HSE06 run on trigonal NbTi5C3 in P31m finished: unit cell volume (Z = 1) = 118.4 Å³
PBE+D3(BJ) run on Al3PAs2 in I-4m2 finished: unit cell volume (12 atoms) = 262.6 Å³
r²SCAN+rVV10 run on orthorhombic Ag2GeSeS2 in Cmc21 finished: unit cell volume (24 atoms) = 554.6 Å³, volume per atom = 23.11 Å³
LDA run on orthorhombic CdSrBaF6 in Imm2 finished: unit cell volume (18 atoms) = 275.2 Å³
r2SCAN run on orthorhombic Ru2AcB2 in Fddd finished: unit cell volume = 629.2 Å³, number of formula units Z = 8, volume per atom = 15.73 Å³
r²SCAN+D4 run on monoclinic C8H6S2 in P21/c finished: unit cell volume = 369.5 Å³, number of formula units Z = 2
BEEF-vdW run on orthorhombic ZnCd3SSe3 in Amm2 finished: unit cell volume = 445.6 Å³, number of formula units Z = 2
r²SCAN+D3(BJ)-ATM run on hexagonal ordered KSe0.5S0.5 in P63mc finished: unit cell volume (8 atoms) = 249.2 Å³
r2SCAN run on orthorhombic Hg6Se4TeS in C222 finished: unit cell volume = 719.4 Å³, number of formula units Z = 2
r²SCAN+D3(BJ) run on trigonal SnZr2S5Se in P3m1 finished: unit cell volume (9 atoms) = 209.1 Å³, volume per atom = 23.23 Å³
r2SCAN run on tetragonal Li2Ge2NbB3O12 in I-4 finished: unit cell volume = 444.4 Å³, number of atoms in the cell = 40, volume per atom = 11.11 Å³
PBEsol run on monoclinic Mg4SrO5 in C2/m finished: unit cell volume (20 atoms) = 222.9 Å³
LDA run on orthorhombic CdGe2ZnO4 in Cmmm finished: unit cell volume (16 atoms) = 188.1 Å³
r²SCAN+rVV10 run on orthorhombic LaNa3Sb2 in Amm2 finished: unit cell volume = 1060 Å³, number of formula units Z = 6
r2SCAN run on orthorhombic Pd2SrAsP3 in Imm2 finished: unit cell volume (14 atoms) = 284.0 Å³, volume per atom = 20.28 Å³
r2SCAN run on cubic Ru3TaB in Pm-3m finished: unit cell volume = 66.05 Å³, number of atoms in the cell = 5, volume per atom = 13.21 Å³